| compound | symmetry | method | result |
|---|---|---|---|
| WZnSiN$_4$ | P4$_1$22 | r2SCAN | cell volume (28 atoms) 285.3 Å³ |
| MnNb$_5$ | Cmmm | r2SCAN | volume of the conventional unit cell 201.0 Å³; number of formula units Z 2 |
| In2AlGaS4 | I-42m, tetragonal | PBEsol | cell volume V 354.5 Å³; number of formula units Z 2 |
| Nb$_2$Ba$_2$Se$_2$OF$_2$ | I4/mmm | PBEsol | volume of the conventional unit cell (18 atoms) 340.8 Å³; volume per atom 18.93 Å³ |
| AlIn$_4$Sb$_5$ | I$\bar{4}$m2 | r2SCAN | conventional cell volume 679.5 Å³; number of formula units Z 2; volume per atom 33.98 Å³ |
| Ru$_5$Nb$_3$B$_2$ | P4/mbm | r2SCAN | volume of the unit cell 265.4 Å³; number of atoms in the cell 20 |
| Al$_2$Pt$_7$CaBa$_2$ | R$\bar{3}$m | r2SCAN | unit cell volume (hexagonal axes) 709.6 Å³; number of atoms in the cell 36 |
| YAgF$_4$ | R$\bar{3}$m | PBEsol | unit cell volume (hexagonal axes) 258.4 Å³; number of atoms in the cell 18 |